crystal & space group & method & result \\
\hline
hexagonal Mn$_{3}$Ge & - & PBEsol & unit cell volume 91.91 Å³; number of atoms in the cell 8 \\
lanthanum aluminum titanium oxide La$_{3}$Al$_{15}$Ti$_{5}$O$_{37}$ & No. 9 & PBEsol & unit cell volume 2488 Å³; number of atoms in the cell 240 \\
intermetallic ScHfZrZn$_{3}$ & No. 139 & r2SCAN & unit cell volume 434.6 Å³; number of atoms in the cell 24; volume per atom 18.11 Å³ \\
zirconium zinc silicide Zr$_{2}$ZnSi & No. 123 & MACE-MPA-0 (machine-learned potential) & unit cell volume 71.82 Å³; number of atoms in the cell 4; volume per atom 17.96 Å³ \\
Mg$_{3}$Sb$_{2}$ (trimagnesium diantimonide) & No. 167 & r2SCAN+rVV10 & unit cell volume (hexagonal axes, 30 atoms) 815.4 Å³ \\
WSSe & No. 187 & SevenNet-l3i5+D3(BJ) (machine-learned potential) & unit cell volume 110.9 Å³; number of formula units Z 2 \\
Al$_{4}$TeS$_{5}$ & No. 44 & PBEsol & unit cell volume 484.5 Å³; number of formula units Z 2; volume per atom 24.23 Å³ \\
AgPO$_{3}$ (silver(I) metaphosphate) & No. 160 & optB88-vdW & unit cell volume (hexagonal axes) 199.7 Å³; number of atoms in the cell 15 \\